DFT results

When copper(II) carbodiimide (CuCN₂) (space group Cmcm, #63) is calculated with r2SCAN, the number of 3d electrons per copper atom in filled states is 9.4, the band center ε_3d − E_VBM of occupied Cu states is -2.62 eV, the number of 2p electrons per carbon atom in filled states is 1.9, the band center ε_2p − E_VBM of occupied C states is -5.87 eV, the number of 2p electrons per nitrogen atom in filled states is 4.0 and the band center ε_2p − E_VBM of occupied N states is -4.96 eV.
When AuNbSe2 (space group P63/mmc) is calculated with r2SCAN, the Im ε_inter at ħω = 3 eV is 11 and the Im ε_inter at ħω = 5 eV is 12.
We ran r2SCAN+rVV10 on TbHg(100) on a hexagonal Si₃N₄(101̄0) substrate (remark: this method failed a lab check: work of separation) and found that its ideal work of separation (W_sep) is 3.23 J/m2.
We ran r2SCAN on Ni₂Pt (space group I4₁/amd, #141) and found that its computed E_g (with SOC) is 0.00 eV.
We ran HSE06 on V_Al in a-Zr₀.₁₈₁₈Al₀.₁₈₁₈O₀.₆₃₆₄ (mean value for the sites sampled) (remark: this method failed its lab check; a learned potential made the glass) and found that its (−1/−2) CTL above the VBM is 2.09 eV, its (−1/−2) CTL below the CBM is 3.19 eV, its (−2/−3) CTL above the VBM is 1.78 eV, its (−2/−3) CTL below the CBM is 3.50 eV, its (−1/−3) CTL above the VBM is 1.93 eV and its (−1/−3) CTL below the CBM is 3.34 eV.
When SeI3 (space group C2/m) is calculated with optB86b-vdW, the magnetization M is 0.0 μ_B/atom.
We ran PET-MAD-S 1.6 (machine-learned potential) on LuInC₃N₆ (space group R3, #146) and found that its speed of sound (shear waves, polycrystal) is 2.352 km/s and its θ_D from elastic constants is 320.6 K.
We ran r2SCAN on YScAs2 (space group P4/mmm) and found that its Im ε_inter at ħω = 3 eV is 11 and its Im ε_inter at ħω = 5 eV is 7.7.
We ran r2SCAN on Rb6AmO6 (space group R-3) and found that its formation energy relative to the convex hull is 0.0 meV per atom, its atomisation energy per atom is 3.56 eV atom⁻¹, its crystal density is 5.06 g cm⁻³ and its formation energy with SOC is -1.789 eV atom⁻¹.
We ran HSE06 on the S 2p3/2 XPS peak of ottemannite tin sesquisulfide and found that its electron binding energy with the valence band edge E_v taken as zero is 160.70 eV.
We ran r2SCAN+U on manganese(II) titanate (MnTiO₃) (space group Cmcm, #63) and found that its effective mass of electrons is 1.90 m_e.
We ran r2SCAN with HSE06 band edges on ZnO(0001) contacted by Ta₂B (remark: this method failed its lab check) and found that its electron barrier height is -0.80 eV and its hole barrier height is 3.30 eV.
When Ti₃NbC₃N (space group Amm2, #38) is calculated with r2SCAN+D3(BJ)-ATM+SOC, the formation enthalpy is -1.2 eV atom⁻¹.
When MgGa₂SnO₆ (space group P3̄m1, #164) is calculated with r2SCAN+D3(BJ), the formation enthalpy is -2.2 eV atom⁻¹.
When C diffusing interstitially in anatase titania (q = +4) is calculated with HSE06 (remark: this method missed its lab check), the 3D migration barrier is 1.26 eV.
When CsNaRu₂O₈ (space group C2/m, #12) is calculated with HSE06, the largest magnitude of the magnetisation integrated over one Ru-centred atomic sphere is 0.38 Bohr magnetons and the largest magnitude of the magnetisation integrated over one O-centred atomic sphere is 0.11 Bohr magnetons.
We ran PBEsol on In_Zn in Zn₂WO₄ (space group C2/c, #15) (1 out of 8) and found that its substitutional energy is 0.5 eV.
When Tl₃RuO₇ (space group Pbam, #55) is calculated with r2SCAN, the magnetization M is 0.0 μ_B/atom.
We ran r2SCAN+rVV10 on TlCuPuSeS₂ (space group P2₁/m, #11) and found that its electronic density of states N(E_F) with SO coupling is 0.46 per eV per atom.
When Hf₂CN₄ (space group P3̄m1, #164) (+2% [0001] uniaxial strain) is calculated with PET-OMat-S (machine-learned potential), the strain energy is 4.177 meV per atom and the uniaxial stress (+ tensile, − compressive) is 5.317 GPa.
We ran r2SCAN on Zr4CoPdAs2 (space group Pm) and found that its formation enthalpy is -0.9 eV atom⁻¹.
When Cu₆Zn₅Ge (space group P2/m, #10) is calculated with r2SCAN, the formation enthalpy is -0.1 eV atom⁻¹.
We ran strained cells' levels (r2SCAN, without spin-orbit coupling) on kermesite (antimony oxysulfide) and found that its electron DP constant is 2.6 eV.
We ran PBEsol on the (112) surface of CaPdSi3 (space group I4mm) and found that its surface formation energy is 1.1 J/m2.